{"formula": "Cu6BiO8", "sg": "Fm-3m", "xc": "r2SCAN+U", "average atomic basin volume of bismuth from Bader analysis [Å³]": 14.2, "average atomic basin volume of copper from Bader analysis [Å³]": 14.2, "average atomic basin volume of oxygen from Bader analysis [Å³]": 12.1}
{"formula": "Ga2ZnIr3", "sg": "P4/mmm", "xc": "PBEsol", "bulk modulus B0 [GPa]": 245}
{"formula": "Ca2NF", "sg": "R3m", "xc": "r2SCAN", "computed minimum vertical gap between the valence and conduction bands [eV]": 2.28}
{"formula": "GaO", "sg": "P42/m", "xc": "r2SCAN with independent particles and HSE06's gap, at 589 nm", "Δn at 589 nm (for hν < direct Eg)": 0.015, "refractive index at 589 nm (for photon energies below the direct gap)": 1.95}